DFT results

crystal  space group  functional  result
Sr4Si2O7F2  P21/c  r²SCAN  volume of the unit cell 936.0 Å³; number of atoms in the cell 60
LaZnGeI  R-3m  PET-OMat-S+D3(BJ) (machine-learned potential)  unit cell volume (hexagonal axes) 683.9 Å³; number of atoms in the cell 24
SrLuPt2Ga2  P-3m1  PBEsol  unit cell volume 125.4 Å³; number of atoms in the cell 6
Y3ScS2  P4mm  r²SCAN  conventional cell volume 146.2 Å³; number of atoms in the cell 6; volume per atom 24.36 Å³
SrMg2Pt  Cmcm  PET-MAD-S 1.6 (machine-learned potential)  conventional cell volume (16 atoms) 399.4 Å³
Ta3W4Mo  Pmm2  EAM (force field)  volume of the unit cell (Z = 1) 136.9 Å³; volume per atom 17.11 Å³
WMo3Se3S3Te2  Pm  PBE+D3(BJ)  volume of the conventional unit cell 239.4 Å³; number of formula units Z 1
La5Pb3Ge  P63/mcm  r²SCAN  unit cell volume (18 atoms) 589.0 Å³